DFT results

- Ca2PtGe3 (space group P6/mmm): r2SCAN total spin moment 0.00 μB per formula unit
- SrCa<sub>3</sub>Sn<sub>2</sub> (space group I-42d): r2SCAN magnetic moment 0.00 μB per formula unit
- defect chalcopyrite ZnGa<sub>2</sub>Te<sub>4</sub>: r2SCAN net magnetic moment 0.00 μB per formula unit
- CeFe2Si2 (space group I4/mmm): r2SCAN net magnetic moment 5.9 μB per formula unit
- SrSiF<sub>6</sub> (space group R-3): r2SCAN0 net magnetic moment 0.00 μB/formula unit
- LaVO<sub>4</sub> (space group P6<sub>4</sub>22): r2SCAN M<sub>tot</sub> per f.u. 0.00 μB
- RbSiF<sub>5</sub> (space group R32): r2SCAN net moment 0.00 μB/formula unit
- cubic Laves phase ThOs<sub>2</sub>: r2SCAN magnetic moment 0.00 μB/formula unit